Calculations on BaPt₂Sn₂ (space group P2₁/m) with DFT-r2SCAN yield a unit cell volume (10 atoms) of 242.6 Å³ and a volume per atom of 24.26 Å³.